First-principles data

1. SnPd5 (C2/m), indium-on-palladium substitution (In_{Pd}) (site 3 of 3), sublattice concentration 1/30: HSE06 substitution energy -0.8 eV
2. Zn3MgS4 (P-43m), bismuth-on-sulfur substitution (Bi_{S}), sublattice concentration 1/16: LAK (remark: doubtful: it includes the strain energy of another functional's geometry) substitution energy 4.4 eV
3. cubic GaMo4Se8, iron-on-gallium substitution (Fe_{Ga}), sublattice concentration 1/4: r2SCAN+rVV10 substitution energy 1.2 eV
4. alpha-dimagnesium tricarbide, lead-on-magnesium substitution (Pb_{Mg}), sublattice concentration 1/16: MACE-MPA-0 (machine-learned potential) substitution energy 2.9 eV
5. LaCa2Se3 (P-3m1), sulfur-on-selenium substitution (S_{Se}) (next to 3 Ca and 3 La), sublattice concentration 1/12: r2SCAN substitution energy -0.3 eV
6. Pb4Cd2SnTe7 (Cm), Sb substituting for Pb (site 2 of 4), 1 in 12: r2SCAN substitution energy 1.3 eV
7. Ga2In3P5 (C2), selenium-on-phosphorus substitution (Se_{P}) (site 1 of 3), sublattice concentration 1/15: HSE06 substitution energy 0.9 eV
8. Al5V4 (I4/mmm), manganese-on-vanadium substitution (Mn_{V}), sublattice concentration 1/12: r2SCAN (remark: doubtful: the cells may be in different spin or electronic states, so their differences needn't come from the stated change) substitution energy -0.5 eV
9. B27-titanium monoboride, fluorine-on-boron substitution (F_{B}), sublattice concentration 1/16: PET-MAD-S 1.6 (machine-learned potential) substitution energy -1.0 eV
10. Al6Ge5 (R-3c), Cr substituting for Al, 1 in 24: MACE-MPA-0 (machine-learned potential) substitution energy 1.2 eV
11. Ga4TeS3 (Cm), P substituting for S (site 1 of 3), 1 in 12: r2SCAN+D4 substitution energy 1.7 eV
12. AlIrW6 (Pm-3), mercury-on-aluminum substitution (Hg_{Al}), sublattice concentration 1/4: SCAN (remark: doubtful: it includes the strain energy of another functional's geometry) substitution energy 3.0 eV
13. BaSi4O9 (P-6c2), Nb substituting for Si (6-fold site), 1 in 8: r2SCAN substitution energy 1.1 eV
14. SnNi6Y12 (Im-3), palladium-on-nickel substitution (Pd_{Ni}), sublattice concentration 1/12: PBEsol substitution energy -0.8 eV
15. ScMn4Al8 (C2/m), Zn substituting for Al (12-fold site), 1 in 16: HSE06 substitution energy 0.8 eV
16. La3Fe2Sn7 (P2/m), Y substituting for La (next to 4 Fe and 10 Sn), 1 in 6: PET-OMat-S (machine-learned potential) substitution energy 0.6 eV
17. Zr3Ag3S8 (R-3m), Sn substituting for Zr, 1 in 6: HSE06 (remark: doubtful: it includes the strain energy of another functional's geometry) substitution energy 4.0 eV
18. CoFe2Ge (F-43m), nickel-on-cobalt substitution (Ni_{Co}), sublattice concentration 1/8: vdW-DF2 (remark: doubtful: it includes the strain energy of another functional's geometry) substitution energy 0.2 eV
19. A15 V3Ir (Pm-3n), W substituting for Ir, 1 in 8: SevenNet-0 (machine-learned potential) substitution energy 1.4 eV
20. Ta3AsP2 (P-6m2), bismuth-on-phosphorus substitution (Bi_{P}), sublattice concentration 1/8: SOGGA substitution energy 4.3 eV
21. NiIr3Sc4 (I4/mmm), cobalt-on-iridium substitution (Co_{Ir}) (site 1 of 2), sublattice concentration 1/12: r2SCAN substitution energy 1.9 eV
22. Hf3SrN4 (P63/mmc), arsenic-on-nitrogen substitution (As_{N}) (6-fold site), sublattice concentration 1/24: PBEsol (remark: doubtful: two programs disagree under PBEsol) substitution energy 4.3 eV
23. chalcopyrite copper aluminium disulphide, platinum-on-copper substitution (Pt_{Cu}), sublattice concentration 1/8: rVV10 (remark: doubtful: it includes the strain energy of another functional's geometry) substitution energy 1.8 eV
24. NbRu3Si2 (P4/mmm), Mo substituting for Nb, 1 in 4: HSE06 substitution energy 0.6 eV
25. dibismuth tetroxide (Pnna), tin-on-bismuth substitution (Sn_{Bi}) (site 1 of 2), sublattice concentration 1/16: PET-MAD-S 1.6 (machine-learned potential) substitution energy -0.5 eV
26. Al2Cu2PdIrTi2 (P-4m2), iron-on-palladium substitution (Fe_{Pd}), sublattice concentration 1/4: r2SCAN substitution energy 1.4 eV
27. Au3K2CsSb2 (R-3m), rubidium-on-cesium substitution (Rb_{Cs}), sublattice concentration 1/4: PET-MAD-S 1.6 (machine-learned potential) substitution energy 0.1 eV
28. Mo2Ta3 (I4/mmm), manganese-on-molybdenum substitution (Mn_{Mo}), sublattice concentration 1/10: PBEsol substitution energy 0.0 eV
29. Al8Mn5 (R3m), nickel-on-manganese substitution (Ni_{Mn}) (next to 8 Al and 4 Mn), sublattice concentration 1/10: PBEsol substitution energy -0.4 eV
30. CoFeMn2N4 (I-4), copper-on-cobalt substitution (Cu_{Co}), sublattice concentration 1/4: HSE06 substitution energy 0.5 eV
31. TiN3Cl3 (P-1), sulfur-on-chlorine substitution (S_{Cl}) (site 2 of 3), sublattice concentration 1/12: HSE06+D3(BJ) substitution energy 2.6 eV
32. Hg4S2SeTe (Pmm2), I substituting for Se, 1 in 4: N12 (remark: doubtful: it includes the strain energy of another functional's geometry) substitution energy 0.2 eV